formula; space group; system; measured; method; remark; result
AuInS₂; Iba2; -; -; r2SCAN+rVV10; -; magnetic moment 0.0 μB per atom
YNiSi₃; I4mm; -; -; DFT-r2SCAN; -; mean interband ε2 from 800 to 2500 nm 38
orthorhombic Ru₂Si₃; -; Ru vacancy defect, 4c site at fractional coordinates (0, 0.04, 0.25), growth optimized for forming this defect; -; r2SCAN with HSE06 band edges; further charges may be stable; "formation energy with Fermi level at valence band top (charge +2) 1.10 eV; formation energy with Fermi level at valence band top (charge 0) 2.31 eV; formation energy with Fermi level at valence band top (charge -2) 3.55 eV"
C₆Al₂Cl₁₀N₂S₄; P1̄; -; -; BEEF-vdW; doubtful; electron effective mass 2.19 electron masses
Zr3PdGa3; C2/m; -; -; DFT-r2SCAN; -; "interband ε2 (3 eV) 12; interband ε2 (5 eV) 9.1"
Ag₆O₂ClBr; Cmmm; -; -; MACE-MPA-0 (machine-learned potential); doubtful; formation energy -0.2 eV per atom
TaNbSn₄; I422; +4.5% (110) biaxial strain, out-of-plane dimension fixed; -; SevenNet-l3i5 (machine-learned potential); -; "energy relative to the unstrained cell 45.54 meV/atom; mean in-plane stress, positive in tension 5.138 GPa"
alpha-WO₃; P4/nmm; -; WO3 (P21/c): electronic permittivity 5 (300 K), refractive index 2.5 (single crystal, 298 K, mean of principal indices, modified Chaulnes method), size of the birefringence 0.42 (single crystal, 298 K, maximum birefringence, modified Chaulnes method); DFT-r2SCAN; has imaginary modes; "electronic permittivity 5.82; refractive index 2.41; birefringence 0.514; reflectance below the gap 0.171; electronic polarisability 8.21 Å³ per formula unit; highest polar longitudinal frequency 1056 cm-1"
Ni₇Rh; Fm3̄m; -; -; DFT-r2SCAN; -; "reflectance (450 nm) 73 %; reflectance (550 nm) 71 %; reflectance (633 nm) 69 %; reflectance (650 nm) 69 %"
CaLaGa; P63/mmc; -; -; DFT-r2SCAN; -; volume 29 Å³ per atom
BeCN2; I-4m2; interstitial Li; -; r2SCAN with HSE06 band edges; further charges may be stable; "unpaired electrons (charge +1) 0.00; unpaired electrons (charge 0) 1"
BeSnGe2P4; I-4; -; -; MS0; -; volume 21 Å³ per atom